Computed values

When NiTiF$_8$ (space group Pmmn, No. 59) is calculated with r2SCAN+rVV10, the density is 3.76 g/cm³, the energy above competing phases is 1 meV/atom and the cohesive energy is 4.32 eV/atom. When CrNiPt$_2$ (space group I4/mmm, No. 139) is calculated with r²SCAN, the colour CIELAB (L*) is 81, the colour CIELAB (a*) is 3, the colour CIELAB (b*) is 0.00 and the colour CIELAB (C*) is 3. When Mg$_2$Mn$_3$O$_8$ (space group R$\bar{3}$m, No. 166) is calculated with r2SCAN+U (remark: without LO-TO splitting), the highest zone-center phonon frequency is 696 cm-1. When SrZnOTe (space group P6$_3$mc, No. 186) ((10$\bar{1}$0) biaxial strain, ε = -0.75%) is calculated with MACE-MPA-0 (machine-learned potential), the volume is 23.8 Å³/atom. We ran r2SCAN+rVV10 on CrSb$_2$S$_6$ (space group C2/m, No. 12) and found that its mean Bader charge (Cr) is 1.41 e, its mean Bader charge (Sb) is 1.57 e and its mean Bader charge (S) is -0.76 e. We ran r²SCAN on Sr$_2$Au$_4$InSn$_3$ (space group P$\bar{4}$m2, No. 115) and found that its theoretical band gap with spin-orbit coupling is 0.00 eV. When NiPd$_3$O$_6$ (space group Cmmm, No. 65) is calculated with HSE, the theoretical least direct gap is 1.02 eV. When BeZnSnGeP4 (space group I-4) is calculated with HSE, the theoretical least direct gap is 1.93 eV. When a (112)-oriented NiPt$_6$Al surface (space group P4/mmm, No. 123) is calculated with r²SCAN (remark: on (112), O next to Al and Ni, H to Pt), the energy of H2O's fragments side by side in r2SCAN is -1.00 eV. When Ba2Au4ZnGe3 (space group P-4m2) is calculated with BEEF-vdW, the density of states within about 0.4 eV of the Fermi level is 0.451 states/eV per atom. When ordered In$_{0.5}$Al$_{0.5}$As$_{0.75}$Sb$_{0.25}$ (space group R3m, No. 160) is calculated with PET-OMat-S (machine-learned potential), the formation energy is -0.26 eV/atom. We ran r²SCAN on Li$_2$ZnSiO$_4$ (space group P2$_1$/c, No. 14) and found that its gap slope with pressure is 40.7 meV/GPa, its theoretical gap slope with log volume is -3.98 eV, its theoretical least direct gap slope with log volume is -3.98 eV and its hydrostatic bulk modulus is 97.7 GPa. We ran AM05 on La$_4$SnSe$_3$ (space group I4/mmm, No. 139) (-2.25% [110] uniaxial strain) and found that its density of states within about 0.2 eV of the Fermi level is 0.451 states/eV per atom. We ran HSE on CaCu$_3$O$_4$ (space group Cmmm, No. 65) and found that its theoretical least direct gap is 3.36 eV. We ran r2SCAN+rVV10 on Tl$_3$Cu$_2$PdBr$_8$ (space group P$\bar{3}$m1, No. 164) and found that its net magnetic moment is 0.04 μB/atom. When a Cd monovacancy in AgCd$_2$GaS$_4$ (space group I$\bar{4}$2m, No. 121) (under the most favorable growth conditions for the defect) is calculated with r2SCAN with HSE06 band edges (remark: further charges may be stable), the formation energy with Fermi level at valence band top (charge -2) is 3.77 eV. When BaPdNpTe$_3$ (space group P2$_1$/m, No. 11) is calculated with r2SCAN+rVV10, the electrons per atom (filled shells, Ba 5p) is 6.0, the band centre from the Fermi level (filled shells, Ba 5p) is -13.65 eV, the electrons per atom (filled shells, Pd 4d) is 9.4, the band centre from the Fermi level (filled shells, Pd 4d) is -2.60 eV, the electrons per atom (filled shells, Np 6d) is 2.1 and the electrons per atom (filled shells, Np 5f) is 4.2. When KCuFe$_2$Cl$_8$ (space group P$\bar{3}$, No. 147) is calculated with HSE, the theoretical band gap is 1.92 eV. We ran GGA-PBEsol on RhAu$_4$ (space group I4/m, No. 87) and found that its elastic constant C33 is 229.6 GPa, its elastic constant C44 is 56.91 GPa, its Poisson's ratio (Hill average) is 0.396, its longitudinal speed of sound in a polycrystal is 3.711 km/s, its transverse speed of sound in a polycrystal is 1.540 km/s and its elastic Debye temperature is 204.6 K. We ran r²SCAN on a neutral Ni monovacancy in β1-Ni$_3$Si (under nickel-rich conditions) and found that its unrelaxed formation energy is 1.67 eV and its change of net moment is 0.0 μB. When Re on Mo's site in Mo2Se3S (space group P3m1) (site 1b at 1/3 2/3 0.49) is calculated with r2SCAN+rVV10 with HSE06 band edges (remark: further charges may be stable), the unpaired electrons (charge +1) is 0.00 and the unpaired electrons (charge 0) is 1. We ran r²SCAN on 6H-LiBa$_3$Ir$_2$O$_9$ and found that its elastic constant (C11) is 158 GPa, its elastic constant (C12) is 63.3 GPa, its elastic constant (C13) is 49.0 GPa, its elastic constant (C33) is 166 GPa and its elastic constant (C44) is 27.7 GPa. We ran LDA on ScBN$_2$ (space group R3m, No. 160) and found that its mean electron effective mass is 1.46 m_e. When AgCuB2S4 (space group I-4) is calculated with r2SCAN+rVV10, the shear modulus is 45 GPa and the Young's modulus is 118 GPa.